First-principles data

With DFT (r2SCAN), we obtain for Ni8ZrMg3 (R3m) a shear modulus of 72.5 GPa, a Young's modulus of 187 GPa, a Poisson ratio of 0.29, a density of 6.76 g/cm³, a hydrostatic bulk modulus of 151 GPa and a universal anisotropy index of 0.18. Calculations on Zn3Pd2Ca2 (C2/m) with DFT (r2SCAN) yield a shear modulus of 24.7 GPa, a Young's modulus of 65.2 GPa, a Poisson ratio of 0.32, a density of 5.92 g/cm³, a hydrostatic bulk modulus of 53.8 GPa and a universal anisotropy index of 1.5. With DFT (r2SCAN), we obtain for AgPd12La4 (Im-3m) a shear modulus of 25.3 GPa, a Young's modulus of 70.7 GPa, a Poisson ratio of 0.40, a density of 9.93 g/cm³, a hydrostatic bulk modulus of 117 GPa and a universal anisotropy index of 0.02. Calculations on Mg6Zn7 (R-3m) with DFT (r2SCAN) yield a shear modulus of 32 GPa and a Young's modulus of 83 GPa. Calculations on InZn2Sc2 (Cmmm) with DFT (r2SCAN) yield a shear modulus of 47.5 GPa, a Young's modulus of 119 GPa, a Poisson ratio of 0.25, a density of 5.80 g/cm³, a hydrostatic bulk modulus of 79.0 GPa and a universal anisotropy index of 0.37. Calculations on Zn2AlCr3Se8 (R-3m) with DFT (r2SCAN) yield a shear modulus of 38.8 GPa, a Young's modulus of 99.7 GPa, a Poisson ratio of 0.29, a density of 5.35 g/cm³, a hydrostatic bulk modulus of 77.4 GPa and a universal anisotropy index of 0.37. Calculations on RhMn3P2 (Pmc2_1) with DFT (r2SCAN) yield a shear modulus of 57.0 GPa, a Young's modulus of 145 GPa, a Poisson ratio of 0.27, a density of 6.81 g/cm³, a hydrostatic bulk modulus of 106 GPa and a universal anisotropy index of 0.15. Calculations on ZrCu7Al5 (Imm2) with DFT (r2SCAN) yield a shear modulus of 86 GPa and a Young's modulus of 214 GPa. Calculations on PtTa3Ge2C (Fd-3m) with DFT (r2SCAN) yield a shear modulus of 85 GPa and a Young's modulus of 228 GPa. With DFT (r2SCAN), we obtain for FeSrOS (P2_1/m) a shear modulus of 31.6 GPa, a Young's modulus of 83.1 GPa, a Poisson ratio of 0.32, a density of 4.44 g/cm³, a hydrostatic bulk modulus of 71.5 GPa and a universal anisotropy index of 3.4. With DFT (r2SCAN), we obtain for V3Cr2TlS8 (Cm) a shear modulus of 38.9 GPa, a Young's modulus of 96.9 GPa, a Poisson ratio of 0.24, a density of 4.61 g/cm³, a hydrostatic bulk modulus of 61.9 GPa and a universal anisotropy index of 0.38. Calculations on Y2BeS4 (Pnma) with DFT (r2SCAN) yield a shear modulus of 33 GPa and a Young's modulus of 85 GPa.